Computed values

r2SCAN+rVV10 predicts that the Co2Si(001)/ZnCl2(110) interface has a shortest nearest-neighbour distance across the interface of 2.21 Å and a potential step due to the interface dipole of -1.04 eV.
r2SCAN predicts that Zr2CoPt9 [P4/mmm, no. 123] (remark: metallic, and in good metals electrons carry most of the heat) has a K/G of 2.49, a longitudinal elastic wave velocity (v_l) of 4.57 km/s, a sound velocity v_T (shear mode) of 2.34 km/s, a Debye sound velocity v_D of 2.62 km/s, a Debye temperature of 311 K and a κ_min of 0.82 W/m·K.